In2SiS3 [No. 2]; r2SCAN+rVV10; bulk modulus: 18 GPa
Sc3Zr3FeBi2 [No. 189]; PBEsol; bulk modulus: 87 GPa
LaPt3P [No. 107]; r2SCAN; bulk modulus: 167 GPa
SrPd2In [P63/mmc]; PET-OMat-S (machine-learned potential); bulk modulus: 44 GPa
Hf4C2SbTe [No. 187]; r2SCAN; bulk modulus: 153 GPa
InGa2Al2Sb5 [No. 44]; r2SCAN; bulk modulus: 52 GPa
MoMn3Ga2C2 [No. 156]; r2SCAN; bulk modulus: 158 GPa
CaCu2Sn2 [No. 12]; r2SCAN+rVV10; bulk modulus: 72 GPa